DFT results

CmHBr2 (P6_3/mmc); r2SCAN+rVV10; computed band gap with SOC 2.73 eV
K4NaCuAs2 (P6_3/mmc); r2SCAN+rVV10; magnitude of the Cu quadrupole coupling constant 43.4 MHz; maximum copper nuclear quadrupole resonance (NQR) frequency 21.7 MHz; As-site Vzz -0.08 ×10²¹ V/m²; η of the EFG at As 0.00; magnitude of the As quadrupole coupling constant 0.604 MHz; maximum arsenic nuclear quadrupole resonance (NQR) frequency 0.302 MHz